Calculated properties

Within r²SCAN with HSE06 band edges, the YC₂–ZnS(110) interface (remark: this method failed its lab check) is found to have an electron Schottky barrier of 1.14 eV and a hole Schottky barrier of 2.22 eV.
InBi on 3C-SiC(001) was studied in r²SCAN with HSE06 band edges (remark: this method failed its lab check), where its electron Schottky barrier equals 0.71 eV and its hole Schottky barrier equals 1.51 eV.
the ScAg–4H-SiC(000-1) interface was studied in r²SCAN with HSE06 band edges (remark: this method failed its lab check), where its electron Schottky barrier equals 1.16 eV and its hole Schottky barrier equals 1.98 eV.
NiB(010) deposited on BaS(100) was studied in r²SCAN+rVV10 with HSE06 band edges (remark: this method failed a lab check: a barrier's change between two metals on one substrate), where its electron Schottky barrier equals 1.21 eV and its hole Schottky barrier equals 1.85 eV.
TiN on AlN(000-1) was studied in r²SCAN with HSE06 band edges (remark: this method failed its lab check), where its electron Schottky barrier equals 1.73 eV and its hole Schottky barrier equals 3.88 eV.
Within r²SCAN with HSE06 band edges, the Fe₂As–ZnO(000-1) interface (remark: this method failed its lab check) is found to have an electron Schottky barrier of 0.27 eV and a hole Schottky barrier of 2.23 eV.
YSi(010) deposited on TeO₂(101), lattice match 2 was studied in r²SCAN+rVV10 with HSE06 band edges (remark: this method failed a lab check: a barrier's change between two metals on one substrate), where its electron Schottky barrier equals 1.01 eV and its hole Schottky barrier equals 3.11 eV.
AlB2-type YSi₂(11-20) deposited on LuVO₄(100) was studied in r²SCAN+rVV10 with HSE06 band edges (remark: this method failed a lab check: a barrier's change between two metals on one substrate), where its electron Schottky barrier equals 0.44 eV and its hole Schottky barrier equals 3.98 eV.
Within r²SCAN with HSE06 band edges, the MgRh–β-Ga₂O₃(100) interface (remark: this method failed its lab check) is found to have an electron Schottky barrier of 0.04 eV and a hole Schottky barrier of 4.15 eV.
Within r²SCAN+rVV10 with HSE06 band edges, NdTe(100) deposited on CdO(100) (remark: this method failed a lab check: a barrier's change between two metals on one substrate; 4f levels left out) is found to have an electron Schottky barrier of -1.36 eV and a hole Schottky barrier of 2.23 eV.
the IrGe–SiGe(100) interface was studied in r²SCAN with HSE06 band edges, where its electron Schottky barrier equals 0.835 eV and its hole Schottky barrier equals 0.200 eV.
Within r²SCAN+rVV10 with HSE06 band edges, Hf₂Te(100) deposited on CaCrO₄(101) (remark: this method failed a lab check: a barrier's change between two metals on one substrate) is found to have an electron Schottky barrier of 0.23 eV and a hole Schottky barrier of 3.33 eV.